Crystal	Symmetry	Theory	Result
cubic PbZrO3	Pm-3m	r2SCAN meta-GGA	cell volume (Z = 1) 72.07 Å³
orthorhombic Pb3Mg2Se2Te3	Immm, no. 71	HSE06 hybrid DFT	unit-cell volume (Z = 2) 585.0 Å³
β-zinc orthoarsenite	-	r2SCAN meta-GGA	unit-cell volume (44 atoms) 678.0 Å³; volume per atom 15.41 Å³
Sr2SbBr	R-3m	r2SCAN+rVV10	unit cell volume (hexagonal axes) 433.2 Å³; number of formula units Z 3; volume per atom 36.10 Å³
triclinic Ti3GeN4O2	P1, no. 1	HSE06 hybrid DFT	volume of the conventional unit cell 157.5 Å³; number of atoms in the cell 10; volume per atom 15.75 Å³
trigonal SrInMoF6 (strontium indium molybdenum fluoride)	P-31c, no. 163	r2SCAN+U	cell volume V (Z = 2) 333.9 Å³; volume per atom 18.55 Å³
orthorhombic Sr4CoSbO8	Cmmm, no. 65	r2SCAN+U	unit cell volume (28 atoms) 394.2 Å³
monoclinic TlTiSbO4	P21/m, no. 11	r2SCAN+rVV10	cell volume V 245.0 Å³; number of formula units Z 2
tetragonal Ti2InGe (titanium indium germanide)	P4/mmm, no. 123	MS1	volume of the conventional unit cell 68.98 Å³; number of atoms in the cell 4
rhombohedral ScSbGa2O6	R3, no. 146	MACE-MPA-0 (machine-learned potential)	cell volume V (hexagonal axes) 702.4 Å³; number of atoms in the cell 60
tetragonal V3Si2 (vanadium silicide)	P4/mbm, no. 127	r2SCAN meta-GGA	unit cell volume 130.5 Å³; number of atoms in the cell 10; volume per atom 13.05 Å³
orthorhombic intermetallic La3Rh2CdGa2	Amm2, no. 38	PET-OMAD-S (machine-learned potential)	volume of the unit cell 368.8 Å³; number of atoms in the cell 16
rhombohedral Zn2Mo3O8 (zinc molybdenum oxide)	R3m, no. 160	r2SCAN meta-GGA	unit cell volume (hexagonal axes) 450.8 Å³; number of atoms in the cell 39
cubic Ca2SbPSe6	Fm-3m, no. 225	DFT (PBE)	cell volume V (Z = 4) 1070 Å³
triclinic CuMoF6 (copper molybdenum fluoride)	P-1, no. 2	r2SCAN+U	cell volume V 103.1 Å³; number of formula units Z 1; volume per atom 12.89 Å³
tetragonal intermetallic LaIn2Al	P4/mmm, no. 123	HSE12s	unit-cell volume (Z = 1) 101.6 Å³
tetragonal intermetallic TiNbBi2	P4mm, no. 99	r2SCAN+D4	unit cell volume (Z = 1) 99.04 Å³
diamond-cubic germanium	Fd-3m, no. 227	DFT (PBEsol)	volume of the unit cell (8 atoms) 183.2 Å³; volume per atom 22.90 Å³
tetragonal rubidium lanthanum tantalate	P4/mmm, no. 123	PET-OMAD-S (machine-learned potential)	cell volume 169.5 Å³; number of atoms in the cell 11; volume per atom 15.41 Å³
orthorhombic rubidium titanyl arsenate	Pna21, no. 33	DFT (PBEsol)	unit cell volume 953.6 Å³; number of atoms in the cell 64
tetragonal titanium dioxide	P42/nmc, no. 137	DFT-LDA	unit cell volume 55.96 Å³; number of atoms in the cell 6; volume per atom 9.327 Å³
tetragonal Rb2RhF5 (rubidium rhodium fluoride)	P4/mmm, no. 123	r2SCAN meta-GGA	volume of the unit cell 152.8 Å³; number of atoms in the cell 8
cubic intermetallic MoFeCoPb	F-43m, no. 216	r2SCAN-L	unit-cell volume (Z = 4) 237.8 Å³; volume per atom 14.86 Å³
orthorhombic intermetallic CeNi4Sn	Cmmm, no. 65	MACE-MPA-0 (machine-learned potential)	unit cell volume 186.7 Å³; number of atoms in the cell 12; volume per atom 15.56 Å³